ScSb3Se2Te4 in Pm by rVV10 => K0 31 GPa
Hf2FeAu in P4/mmm by DFT-r2SCAN => imaginary part of the dielectric constant due to interband transitions at 3 eV 13, imaginary part of the dielectric constant due to interband transitions at 5 eV 11
Ti3NbFe in C2/m by DFT-r2SCAN => formation enthalpy -0.03 eV per atom
VMo5Si2 in P-4m2 by DFT-r2SCAN => real part ε1 of the complex permittivity for 633 nm light 6.8, ε″(633 nm) 37
AcZnGeI in R-3m by r²SCAN+rVV10 => average volume per atom 31.0 A^3/atom
K2Bi8Se13 in C2/m, at 300 K by r²SCAN+rVV10 => lattice thermal conductivity κL in the a direction 0.82 W/(m K), b-axis lattice thermal conductivity 1.6 W/(m K), lattice thermal conductivity along [001] 0.53 W/(m K) [lab value: K2Bi8Se13 (β, P21/m): thermal conductivity 1.28 W/(m K) (298 K), thermal conductivity 1.28 W/(m K) (polycrystal, 298 K, total, undoped)]
LiHg2AlS4 in I-4 by DFT-r2SCAN => m*_DOS (electrons) 0.26 m₀, effective density of states for electrons at room temperature 3.2e+18 cm⁻³, ΔE to next CB 1.55 eV, hole effective mass mp* 1.4 m₀, mh* (DOS) 2.8 m₀, effective density of states in the valence band at room temperature 1.2e+20 cm⁻³
junction between La0.5Bi0.5ScO3 and LaInO3 on a (001) LaInO3 substrate by a dielectric-dependent hybrid with spin–orbit coupling (remark: this method failed a lab check: barrier for electrons) => CBM of the second layer relative to the first layer 0.446 eV
NbMoSSe3 in P3m1 by GFN1-xTB (tight binding) (remark: doubtful: it relaxed to a cell whose proportions differ from the given one's by over 8%; without LO-TO splitting) => highest phonon wavenumber at q = 0 (without LO–TO splitting) 320 cm⁻¹
Y4Pd12Cu in Im-3m by DFT-r2SCAN => L* (CIELAB colour) 79, a* value -3, CIELAB yellow-blue coordinate b* 1, CIE 1976 a,b chroma 3
Zr2TaCN in C2 by MACE-MPA-0 (machine-learned potential) => K0 205 GPa
ordered Zr0.5Ti0.5Au4 in P4/m by DFT-PBEsol => longitudinal sound velocity vl (polycrystalline) 3.771 km s⁻¹, transverse sound velocity vt of the polycrystalline aggregate 1.678 km s⁻¹, Debye temperature from elastic constants 219.0 K